a learned potential, quasi-harmonic to first order, at constant pressure, without any electrons' part, on a structure that the potential relaxed and DFT didn't predicts that Zr4O [Cmce] has a constant-pressure heat capacity at 300 K from a machine-learning potential of 113.5 J/(mol K).

DFT (r2SCAN) predicts that Al2Pd4Mg3 [P-3m1] has an energy above the hull (EAH) of 46 meV per atom, a cohesive energy per atom of 3.92 eV atom⁻¹, an electronic density of states at the Fermi level N(EF) of 0.35 per eV per atom, an unrenormalised electronic heat capacity coefficient of 7.38 mJ/(mol K²) and a ρ_calc of 6.62 g cm⁻³.

DFT (r2SCAN) gives Cs3N4H12F3 [I-43d] a constant-volume heat capacity (Cv, 50 K) of 106 J/(mol K), a constant-volume heat capacity (Cv, 100 K) of 185 J/(mol K), a constant-volume heat capacity (Cv, 200 K) of 257 J/(mol K), a constant-volume heat capacity (Cv, 298 K) of 297 J/(mol K), a constant-volume heat capacity (Cv, 600 K) of 370 J/(mol K) and a constant-volume heat capacity (Cv, 1000 K) of 429 J/(mol K).

PBEsol+DMFT predicts that NbLaPO (100) [P4/nmm] (8.0 Å slab) has a γ of 11.320 mJ/(mol K²).

DFT (r2SCAN) predicts that TiNbCr [Imma] has an energy above the hull (EAH) of 204 meV per atom, a cohesive energy per atom of 4.66 eV atom⁻¹, an electronic density of states at the Fermi level N(EF) of 0.98 per eV per atom, an unrenormalised electronic heat capacity coefficient of 6.90 mJ/(mol K²) and a ρ_calc of 6.49 g cm⁻³.

DFT (r2SCAN) gives Ga3IrTi6 [P2_1/m] an energy above the hull (EAH) of 71 meV per atom, a cohesive energy per atom of 4.90 eV atom⁻¹, an electronic density of states at the Fermi level N(EF) of 0.53 per eV per atom, an unrenormalised electronic heat capacity coefficient of 12.4 mJ/(mol K²), a ρ_calc of 7.32 g cm⁻³ and a ΔEf with SOC of -0.528 eV atom⁻¹.

r2SCAN+rVV10 gives ScCa4Te5 [I4/mmm] an energy above the hull (EAH) of 50 meV per atom, a cohesive energy per atom of 4.32 eV atom⁻¹, an electronic density of states at the Fermi level N(EF) of 0.26 per eV per atom, an unrenormalised electronic heat capacity coefficient of 6.2 mJ/(mol K²), a ρ_calc of 4.62 g cm⁻³ and a ΔEf with SOC of -1.755 eV atom⁻¹.

DFT-LDA gives Pb3SrS4 [Pm-3m] a mean linear thermal expansivity at 300 K of 17.09 ×10⁻⁶ K⁻¹, a Grüneisen parameter at 300 K of 2.084, a CP(T = 300 K) of 197.92 J/(mol K) and an entropy at 298.15 K of 331.20 J/(mol K).

DFT (r2SCAN) predicts that Al3Sr [P6_3/mmc] has an energy above the hull (EAH) of 86 meV per atom, a cohesive energy per atom of 3.33 eV atom⁻¹, an electronic density of states at the Fermi level N(EF) of 0.63 per eV per atom, an unrenormalised electronic heat capacity coefficient of 5.96 mJ/(mol K²) and a ρ_calc of 2.88 g cm⁻³.

DFT (r2SCAN) gives Zr8Rh [I4/mmm] an energy above the hull (EAH) of 101 meV per atom, a cohesive energy per atom of 5.76 eV atom⁻¹, an electronic density of states at the Fermi level N(EF) of 1.37 per eV per atom, an unrenormalised electronic heat capacity coefficient of 29.07 mJ/(mol K²) and a ρ_calc of 7.11 g cm⁻³.

DFT (r2SCAN) gives a-Cu56Ca32B12 (remark: a learned potential made the glass) a S_vib at T = 300 K of 4.16 k_B per atom and a zero-point vibrational energy of 34.4 meV per atom.

r2SCAN+rVV10 gives amorphous Sb26Te74 (remark: a learned potential made the glass) a S_vib at T = 300 K of 6.17 k_B per atom and a zero-point vibrational energy of 16.1 meV per atom.

DFT (r2SCAN) predicts that Al3OsGd3Ge2 [P-62m] has an energy above the hull (EAH) of 0.0 meV per atom, a cohesive energy per atom of 5.09 eV atom⁻¹, an electronic density of states at the Fermi level N(EF) of 0.23 per eV per atom, an unrenormalised electronic heat capacity coefficient of 4.77 mJ/(mol K²), a ρ_calc of 8.10 g cm⁻³ and a ΔEf with SOC of -0.792 eV atom⁻¹.

PBEsol+DMFT predicts that HgPd4La [F-43m] has a γ of 6.552 mJ/(mol K²).

r2SCAN+rVV10 gives LaCaAsSe [R3m] a vib. entropy (50 K) of 16.0 J/(mol K), a vib. entropy (100 K) of 53.6 J/(mol K), a vib. entropy (200 K) of 111.6 J/(mol K), a vib. entropy (298 K) of 148.8 J/(mol K), a vib. entropy (600 K) of 217.2 J/(mol K) and a vib. entropy (1000 K) of 268.0 J/(mol K).

DFT (r2SCAN) predicts that MoYSi [Pnma] has an energy above the hull (EAH) of 45 meV per atom, a cohesive energy per atom of 5.36 eV atom⁻¹, an electronic density of states at the Fermi level N(EF) of 0.52 per eV per atom, an unrenormalised electronic heat capacity coefficient of 3.72 mJ/(mol K²) and a ρ_calc of 6.15 g cm⁻³.

DFT (r2SCAN) predicts that BaAu2F8 [I422] has a constant-volume heat capacity (Cv, 50 K) of 82 J/(mol K), a constant-volume heat capacity (Cv, 100 K) of 143 J/(mol K), a constant-volume heat capacity (Cv, 200 K) of 204 J/(mol K), a constant-volume heat capacity (Cv, 298 K) of 233 J/(mol K), a constant-volume heat capacity (Cv, 600 K) of 262 J/(mol K) and a constant-volume heat capacity (Cv, 1000 K) of 270 J/(mol K).

DFT (PBEsol) gives PtCu2Ag [P-6m2] a lowest optical phonon frequency at Γ (imaginary shown as negative) of 53.96 1/cm, a mean linear thermal expansivity at 300 K of 13.15 ×10⁻⁶ K⁻¹, a CTE perpendicular to c at 300 K of 11.53 ×10⁻⁶ K⁻¹, a linear thermal expansivity along c at 300 K of 16.38 ×10⁻⁶ K⁻¹, a Grüneisen parameter at 300 K of 2.377 and a CP(T = 300 K) of 99.44 J/(mol K).

r2SCAN+rVV10 gives non-crystalline 48.4GeO2–34.1ZrO2–9.9Nb2O5–7.7SiO2 (mol%) (remark: a learned potential made the glass) a S_vib at T = 300 K of 2.24 k_B per atom and a zero-point vibrational energy of 76.2 meV per atom.

PBEsol+DMFT gives MnIr [P4/mmm] (strained +2.4% in shear between [110] and [001]) a γ of 22.06 mJ/(mol K²).

DFT (r2SCAN) predicts that Ni17Lu2 [P6_3/mmc] has an energy above the hull (EAH) of 11 meV per atom, a cohesive energy per atom of 4.80 eV atom⁻¹, an electronic density of states at the Fermi level N(EF) of 1.01 per eV per atom, an unrenormalised electronic heat capacity coefficient of 45.2 mJ/(mol K²) and a ρ_calc of 9.80 g cm⁻³. In experiments on it, the density is 9.591 g/cm³ (from lattice constants).

DFT (r2SCAN) predicts that AgMg2La3 [Cmmm] has an energy above the hull (EAH) of 16 meV per atom, a cohesive energy per atom of 3.18 eV atom⁻¹, an electronic density of states at the Fermi level N(EF) of 0.78 per eV per atom, an unrenormalised electronic heat capacity coefficient of 10.98 mJ/(mol K²) and a ρ_calc of 5.27 g cm⁻³.

r2SCAN+U gives PtFe2Ba3O9 [P-3m1] an energy above the hull (EAH) of 21 meV per atom, an electronic density of states at the Fermi level N(EF) of 0.27 per eV per atom, an unrenormalised electronic heat capacity coefficient of 9.6 mJ/(mol K²), a ρ_calc of 7.26 g cm⁻³ and a ΔEf with SOC of -2.072 eV atom⁻¹.

DFT (r2SCAN) predicts that Al4MgY5 [P4/mmm] has an energy above the hull (EAH) of 33 meV per atom, a cohesive energy per atom of 4.05 eV atom⁻¹, an electronic density of states at the Fermi level N(EF) of 0.44 per eV per atom, an unrenormalised electronic heat capacity coefficient of 10.3 mJ/(mol K²) and a ρ_calc of 3.96 g cm⁻³.

DFT (r2SCAN) predicts that GaCa5Si2 [I4/mcm] has an energy above the hull (EAH) of 21 meV per atom, a cohesive energy per atom of 3.34 eV atom⁻¹, an electronic density of states at the Fermi level N(EF) of 0.40 per eV per atom, an unrenormalised electronic heat capacity coefficient of 7.60 mJ/(mol K²) and a ρ_calc of 2.44 g cm⁻³.

r2SCAN+rVV10, harmonic gives In3Te4 [R-3m] a highest frequency in the r²SCAN phonon dispersion of 159 1/cm, a S_vib(298 K, r2SCAN) of 338.1 J/(mol K) and a wavenumber of the largest-magnitude imaginary phonon at the r2SCAN level including dispersion interactions (negative by convention, 0 if none) of 0 1/cm.

r2SCAN+U predicts that FeMg2AsO6 [R3] has a vib. entropy (50 K) of 3 J/(mol K), a vib. entropy (100 K) of 21 J/(mol K), a vib. entropy (200 K) of 83 J/(mol K), a vib. entropy (298 K) of 145 J/(mol K), a vib. entropy (600 K) of 290 J/(mol K) and a vib. entropy (1000 K) of 411 J/(mol K).

DFT (r2SCAN) predicts that YCu2Zn5 [Immm] has an energy above the hull (EAH) of 80 meV per atom, a cohesive energy per atom of 2.64 eV atom⁻¹, an electronic density of states at the Fermi level N(EF) of 0.39 per eV per atom, an unrenormalised electronic heat capacity coefficient of 7.36 mJ/(mol K²) and a ρ_calc of 7.12 g cm⁻³.

DFT (r2SCAN) predicts that Al3PdCa3 [C2/m] has an energy above the hull (EAH) of 66 meV per atom, a cohesive energy per atom of 3.47 eV atom⁻¹, an electronic density of states at the Fermi level N(EF) of 0.54 per eV per atom, an unrenormalised electronic heat capacity coefficient of 8.82 mJ/(mol K²) and a ρ_calc of 2.92 g cm⁻³.

ab initio molecular dynamics (r2SCAN, at a learned potential's melting point) gives Al5Au3Mg [P4/nmm] a latent heat of melting from ab initio MD of 212.4 kJ/mol, a volume expansion on melting ΔV/Vs of 1.0 %, a mean atomic volume of the crystal at the computed melting point from first-principles molecular dynamics of 19.36 Å³ per atom, an AIMD liquid density at the calculated melting point of 7.08 g cm⁻³ and an AIMD density of states at the Fermi level of the liquid at the calculated melting point of 0.35 per eV and atom.

DFT (r2SCAN) predicts that TiCo4Cu [F-43m] has an energy above the hull (EAH) of 73 meV per atom, a cohesive energy per atom of 4.64 eV atom⁻¹, an electronic density of states at the Fermi level N(EF) of 0.97 per eV per atom, an unrenormalised electronic heat capacity coefficient of 13.74 mJ/(mol K²) and a ρ_calc of 8.01 g cm⁻³.

DFT (r2SCAN) predicts that betaII-trilithium vanadate (Li3VO4) has a constant-volume heat capacity (Cv, 50 K) of 11.2 J/(mol K), a constant-volume heat capacity (Cv, 100 K) of 42.4 J/(mol K), a constant-volume heat capacity (Cv, 200 K) of 104.8 J/(mol K), a constant-volume heat capacity (Cv, 298 K) of 140.0 J/(mol K), a constant-volume heat capacity (Cv, 600 K) of 180.0 J/(mol K) and a constant-volume heat capacity (Cv, 1000 K) of 192.0 J/(mol K).